formula; symmetry; case; functional; remark; net magnetic moment μ [μ_B/atom]
Cu2InFeSe4; I-42m; -; PBEsol; -; 0.49
LaFeSn2; P-1, No. 2; -; r2SCAN; -; 0.00
MgMnSiO5; P-1, No. 2; -; r2SCAN+U; -; 0.00
La2Rh3PtP4; P-4m2, No. 115; -; r2SCAN; -; 0.00
V5O9; P1, No. 1; -; r2SCAN+U; -; 0.50
MoMn4Ru; F-43m, No. 216; -; r2SCAN; -; 0.00
Ca3NiTiO6; R-3c; -; r2SCAN+U; -; 0.18
LiTaO2; P63/mmc, No. 194; -; r2SCAN; -; 0.00
Rb4Fe3F12; C2/m, No. 12; -; r2SCAN+U; -; 0.32
CsScO2; Pna21, No. 33; -; r2SCAN; -; 0.00
EuAuZn2Ge; Fmm2, No. 42; -; r2SCAN; -; 1.38
V12Si5O24; C2, No. 5; -; r2SCAN+U; -; 0.00
Zr4CoRh5Sn4; Pm, No. 6; -; HSE06; -; 0.14
MnTaMoIr; F-43m, No. 216; -; PBEsol; -; 0.73
AgSnMnTe3; P21/m; (100) surface, 15.1 Å film; HSE06; -; 0.67
Ca5CuO6; C2/m, No. 12; -; r2SCAN; -; 0.00
V2Ru3; I4/mmm; -; r2SCAN; -; 0.00
La2VNiO6; R-3, No. 148; -; PBEsol; not the ground state; 0.24
TaNb6Co6; R-3m; -; r2SCAN; -; 0.00
stannite-type CuMn2InSe4; I-42m; -; LDA+U+SOC; -; 0.00
LiAlTe2; I-42d, No. 122; -; r2SCANh; -; 0.00
Cr3Zn3O8; R-3m; spins parallel; LDA; -; 0.57
Hf4VSn3; I4/mcm, No. 140; -; r2SCAN; -; 0.00
GeBrCl; P3m1, No. 156; -; r2SCAN; -; 0.00